Calculations on Ag3PO4 (space group P-43m) with AM05 yield a conventional cell volume of 114.4 Å³ and a number of formula units Z of 1.
With r2SCAN+rVV10, we obtain for BiPS (space group P1) (remark: doubtful: the cells may differ in a second way, such as a distortion that only some of them made, so their differences needn't come from the stated change) a conventional cell volume (6 atoms) of 152.4 Å³ and a volume per atom of 25.39 Å³.
With PET-OMat-S (machine-learned potential), we obtain for Al5P4Sb (space group I-4) a conventional cell volume (20 atoms) of 448.3 Å³ and a volume per atom of 22.42 Å³.
With r2SCAN+rVV10, we obtain for H2NSbSe (space group Immm) a conventional cell volume (20 atoms) of 328.8 Å³.